Calculations on Ba2B2O5 (P21/c) with r2SCAN meta-GGA yield a vibrational free energy F$_{vib}$ at T = 50 K of 87 meV per atom, a vibrational free energy F$_{vib}$ at T = 100 K of 84 meV per atom, a vibrational free energy F$_{vib}$ at T = 200 K of 72 meV per atom, a vibrational free energy F$_{vib}$ at T = 298 K of 53 meV per atom, a vibrational free energy F$_{vib}$ at T = 600 K of -39 meV per atom and a vibrational free energy F$_{vib}$ at T = 1000 K of -211 meV per atom.

Calculations on hole carriers in Na$_2$SrP$_4$O$_{12}$ (P4/nbm, #125) with r2SCAN + spin-orbit coupling yield a maximum PF/τ at room temperature of 4.3 ×10¹⁰ W/(m K² s), a maximum PF/τ at 600 K of 6.4 ×10¹⁰ W/(m K² s) and a maximum PF/τ at 900 K of 7.8 ×10¹⁰ W/(m K² s).

Calculations on Sr3MnTiO7 (I4mm) (at 600 K) with r2SCAN+U yield a phonon frequency at which cumulative κ$_{lat}$ reaches 50% of the total of 90 cm^-1 and a phonon frequency at which cumulative κ$_{lat}$ reaches 90% of the total of 386 cm^-1.

With r2SCAN meta-GGA, we obtain for TiAu$_4$Al (C2/m, #12) a C$_{11}$ of 255 GPa, a C$_{12}$ of 142 GPa, a C$_{13}$ of 123 GPa, a C$_{22}$ of 180 GPa, a C$_{23}$ of 139 GPa and a C$_{33}$ of 198 GPa.

Calculations on neutral Sb$_{\mathrm{Ti}}$ (next to 4 Sb and 8 Ti) in Ti$_5$In$_2$Sb (I4/mmm, #139) (relative to the pure elements, supercell of 32 atoms) with HSE06 hybrid DFT (remark: doubtful: it includes the strain energy of another functional's geometry) yield an E$_f$ of 0.60 eV.

With RPBE, we obtain for the (101) facet of TiCoSi (Pnma, #62) a DFT-RPBE adsorption energy E$_{ads}$ of H of -0.87 eV.

Calculations on P on C's site in Ho2Si4CN6 (P21/c) with r2SCAN with HSE06 band edges (remark: further charges may be stable) yield a number of unpaired electrons (q = +1) of 0.00, a number of unpaired electrons (q = 0) of 1 and a number of unpaired electrons (q = -1) of 0.00.

Calculations on Ag$_2$MgF$_4$ (Cmmm, #65) with r2SCAN meta-GGA yield a maximum phonon frequency of 517 cm^-1 and a frequency of the uppermost LO branch as q → 0 of 517 cm^-1.

With r2SCAN+rVV10, we obtain for AuIn$_2$Se (Cmc2$_1$, #36) an average Bader charge of Au of -0.75 e, an average Bader charge of In of 0.81 e and an average Bader charge of Se of -0.88 e.

With MACE-MPA-0 (machine-learned potential), we obtain for PtIrNi$_2$Al$_4$ (Amm2, #38) (remark: without LO-TO splitting) a highest-frequency Γ mode without LO–TO splitting of 366 cm^-1.

Calculations on La(CN2)F (Cmcm) with optB86b-vdW yield a calculated density of 5.00 g/cm³ and an energy above the convex hull of competing phases of -28 meV per atom.

With PET-OMat-S (machine-learned potential), we obtain for MgPd$_3$Pt$_2$ (P$\bar{3}$m1, #164) a formation energy of -0.30 eV per atom.

Calculations on Ba$_3$Mo$_2$O$_9$ (R$\bar{3}$m, #166) with r2SCAN meta-GGA yield a calculated electronic band gap of 2.41 eV.

With r2SCAN+rVV10 and r2SCAN, we obtain for NH$_4$Be$_2$(BO$_3$)F$_2$ (R3, #146) a largest squared electromechanical coupling factor for thickness-shear vibration of 2.2 %, a highest transverse thin-film piezoelectric coefficient e$_{31}$,f of 0.15 C/m2 and a maximum thin-film energy harvesting figure of merit of 0.5 GPa.

Calculations on Sb4O7 (P-1) with r2SCAN meta-GGA yield a Sb 5s PDOS per atom integrated over occupied states of 1.4, an occupied Sb 5s band center relative to the valence band maximum of -6.41 eV, a Sb 5p PDOS per atom integrated over occupied states of 1.4, an occupied Sb 5p band center relative to the valence band maximum of -4.04 eV, an O 2p PDOS per atom integrated over occupied states of 5.0 and an occupied O 2p band center relative to the valence band maximum of -3.18 eV.

Calculations on LaPdPtIn (P$\bar{6}$m2, #187) with r2SCAN meta-GGA yield a reflectivity (450 nm) of 42 %, a reflectivity (550 nm) of 36 %, a reflectivity (633 nm) of 54 % and a reflectivity (650 nm) of 58 %.

Calculations on a film of trigonal Ta$_2$C(0001) on tetragonal BaO$_2$(001), coincidence cell 2 with r2SCAN+rVV10 (remark: this method failed a lab check: work of separation) yield an interface separation energy of 5.41 J/m^2.

Calculations on BaPd2F6 (I4/mmm) with r2SCAN meta-GGA yield a magnetization M of 0.00 μB per atom.

Calculations on PrRhIn (P-62m) with r2SCAN meta-GGA yield an a-axis plasma energy of 2.9 eV and a plasma energy along the c axis of 4.2 eV.

With r2SCAN+U ΔSCF, scaled to measurement, we obtain for cubic pyrochlore Y$_2$Ge$_2$O$_7$ an estimated position of the lowest-energy 4f–5d absorption of trivalent cerium of 3.01 eV.

Calculations on amorphous Al69Si23Ca8 oxide with r2SCAN+rVV10 (remark: a learned potential made the glass; this method failed its lab check; its conductivities tend to be low) yield an Allen–Feldman (AF) thermal conductivity at room temperature of 1.21 W/(m K) and a coefficient of thermal diffusivity at room temperature of 0.535 mm²/s.

With HSE06 hybrid DFT, we obtain for Ga$_2$PaBr$_6$ (R$\bar{3}$, #148) a calculated E$_g$^dir of 3.14 eV.

With HSE06 hybrid DFT, we obtain for AgGeBr3·H2O (Cc) a formation energy of -0.71 eV per atom.

Calculations on a film of PtIn$_2$ on diamond(111) with r2SCAN with HSE06 band edges (remark: this method failed its lab check) yield a barrier height Φ$_{Bn}$ of 4.42 eV and a barrier height Φ$_{Bp}$ of 0.88 eV.